orthorhombic WMnPb2O6 (Pnma) was studied in r2SCAN+U, where its tungsten 5d occupation number per atom equals 3.0, its tungsten 5d band centre (filled states only, valence band top at zero) equals -5.32 eV, its oxygen 2p occupation number per atom equals 5.0 and its oxygen 2p band centre (filled states only, valence band top at zero) equals -3.48 eV.